Computed values

Calculations on Ba3HfZr2As6 [C2/m, monoclinic] with HSE yield a unit cell volume (Z = 2) of 640.6 Å³. Calculations on MoCu3 [Pmmm, orthorhombic] with MACE-MPA-0 (machine-learned potential) (remark: doubtful: it relaxed to a cell whose proportions differ from the given one's by over 8%) yield a volume of the unit cell (4 atoms) of 51.72 Å³. Calculations on HgZn2PdO4 [P2/m, monoclinic] with r²SCAN yield a cell volume of 128.0 Å³, a number of atoms in the cell of 8 and a volume per atom of 16.00 Å³. Calculations on Rb2VO2(AsO4) [P21, monoclinic] with r²SCAN yield a unit cell volume of 393.0 Å³ and a number of formula units Z of 2. With HSE, we obtain for MgO [R3m, rhombohedral] a volume of the conventional unit cell (hexagonal axes) of 355.0 Å³ and a number of atoms in the cell of 30. With MACE-MPA-0 (machine-learned potential), we obtain for Sr2CaHf3O9 [Pm, monoclinic] a volume of the conventional unit cell of 815.3 Å³ and a number of atoms in the cell of 60. With PET-OMat-S (machine-learned potential), we obtain for Mn2Pd3Al [P4mm] a unit cell volume (6 atoms) of 90.15 Å³. Calculations on Ag2In2Sb [P-3m1, trigonal] with HSE yield a unit cell volume of 123.1 Å³, a number of atoms in the cell of 5 and a volume per atom of 24.63 Å³. Calculations on L21 HfNi2Al with GGA-PBEsol yield a cell volume of 217.8 Å³ and a number of atoms in the cell of 16. Calculations on HfSe2 [P63mc, hexagonal] with rVV10 yield a volume of the unit cell of 156.6 Å³, a number of atoms in the cell of 6 and a volume per atom of 26.10 Å³. Calculations on ordered Sc0.8Al0.2N [I4/m, tetragonal] with r2SCAN+rVV10 yield a unit-cell volume of 215.3 Å³ and a number of atoms in the cell of 20. Calculations on CsNbB2O6 [Pmn21, orthorhombic] with HSEsol yield a volume of the conventional unit cell of 288.4 Å³ and a number of formula units Z of 2. With r²SCAN, we obtain for CrSe [I4/mmm, tetragonal] a volume of the unit cell of 183.7 Å³, a number of formula units Z of 4 and a volume per atom of 22.96 Å³. With r²SCAN, we obtain for KVO3·H2O [Pna21] a unit cell volume of 398.7 Å³ and a number of atoms in the cell of 32. With DFT-LDA, we obtain for TiMoS2Se2 [P3m1, trigonal] a unit cell volume (Z = 1) of 112.3 Å³ and a volume per atom of 18.71 Å³. Calculations on ScTiNi4Al2 [P4/mmm, tetragonal] with r2SCAN+rVV10 yield a conventional cell volume (Z = 1) of 103.4 Å³ and a volume per atom of 12.93 Å³.